Calculated properties

TiW4Si10 (I4/mmm) | r2SCAN | energy above hull: 30 meV/atom | cohesive energy: 5.88 eV/atom | states at Fermi level: 0.17 per eV per atom | unenhanced Sommerfeld coefficient: 6.0 mJ/(mol K²) | density: 8.72 g/cm³ | formation energy with spin-orbit coupling: -0.310 eV/atom
BaZnO2 (Cmcm) | r2SCAN | isochoric heat capacity (50 K): 21.6 J/(mol K) | isochoric heat capacity (100 K): 48.8 J/(mol K) | isochoric heat capacity (200 K): 76.0 J/(mol K) | isochoric heat capacity (298 K): 86.8 J/(mol K) | isochoric heat capacity (600 K): 96.0 J/(mol K) | isochoric heat capacity (1000 K): 98.4 J/(mol K)
CaAg2F8 (P4/mcc) | r2SCAN | vibrational entropy (50 K): 36 J/(mol K) | vibrational entropy (100 K): 99 J/(mol K) | vibrational entropy (200 K): 211 J/(mol K) | vibrational entropy (298 K): 298 J/(mol K) | vibrational entropy (600 K): 472 J/(mol K) | vibrational entropy (1000 K): 608 J/(mol K)
Zr2Ti2Co (C2/m) | r2SCAN | energy above hull: 103 meV/atom | cohesive energy: 5.16 eV/atom | states at Fermi level: 1.22 per eV per atom | unenhanced Sommerfeld coefficient: 14.35 mJ/(mol K²) | density: 6.13 g/cm³
ZnWN2 (R3m) | hybrid HSE06, quasi-harmonic to first order, at constant pressure, with the electrons' part, if any | heat capacity at constant pressure at 300 K by HSE06: 72.8 J/(mol K)
Tl2Ag2GeTe4 (Fmm2) | r2SCAN+rVV10, harmonic, at constant volume | harmonic heat capacity at 298 K by r2SCAN: 219.6 J/(mol K)
coulsellite (Na3CaMg3AlF14) | r2SCAN | vibrational entropy (50 K): 29 J/(mol K) | vibrational entropy (100 K): 119 J/(mol K) | vibrational entropy (200 K): 321 J/(mol K) | vibrational entropy (298 K): 488 J/(mol K) | vibrational entropy (600 K): 834 J/(mol K) | vibrational entropy (1000 K): 1104 J/(mol K)
TaV2C2 (R-3m) | r2SCAN, harmonic, at constant volume | harmonic heat capacity at 298 K by r2SCAN: 91.5 J/(mol K)